Calculated properties

Calculations on Sr6AlIr2O12 (strontium aluminum iridium oxide) (C2/m, No. 12) (600 K) with r2SCAN yield a κ_L along a of 1.7 W/(m·K), a κ_ph ∥ b of 2.2 W/(m·K) and a lattice thermal conductivity κ_l in the c direction of 1.8 W/(m·K). Calculations on CuCd2AlTe4 (copper cadmium aluminum telluride) (I-4, No. 82) (temperature: 300) with HSE06 yield a lattice contribution to the thermal conductivity at 300 K, maximum over all directions (Boltzmann transport, HSE06) of 4.94 W/(m·K), an average lattice thermal conductivity without isotope scattering at 300 K from the Boltzmann transport equation using HSE06 of 4.84 W/(m·K), a relative weight of the four-phonon channel in the scattering of phonons that carry heat, from HSE06-based Boltzmann transport at 300 K of 17.0 %, a MFP below which phonons contribute 50% of κ_lat at 300 K (HSE06, BTE) of 154.7 nm, a HSE06 lattice thermal conductivity in the a direction at 300 K from the phonon BTE of 4.94 W/(m·K) and a κ_lat along the b axis at 300 K from the phonon Boltzmann equation in HSE06 of 4.94 W/(m·K). Calculations on a vacant indium site next to interstitial hydrogen in c-indium oxide with HSE06 (remark: the host may rearrange around v_In–H_i(+2); the host may rearrange around v_In(+1)) yield an E_bind (Va_{In}⁺ + H_{i}⁺ -> (Va_{In}–H_{i})²⁺, positive if bound) of 1.03 eV. With r²SCAN + spin-orbit coupling, we obtain for electrons as charge carriers in C4H8Cl2GeO2 (C2/c, No. 15) a thermopower at 300 K for a doping level of 1e+18 cm⁻³ of -629 μV K⁻¹, a thermopower at 300 K for a doping level of 1e+19 cm⁻³ of -431 μV K⁻¹, a thermopower at 300 K for a doping level of 1e+20 cm⁻³ of -237 μV K⁻¹ and a thermopower at 300 K for a doping level of 1e+21 cm⁻³ of -71 μV K⁻¹.